{"formula": "Tl2O3", "sg": "P21/m", "xc": "DFT-r2SCAN", "magnetic moment per formula unit [μB]": 0.00}
{"formula": "cubic Zr3VN4", "sg": "Pm-3m, cubic", "xc": "DFT-PBEsol", "remark": "not the ground state", "magnetic moment per formula unit [μB]": 1.74}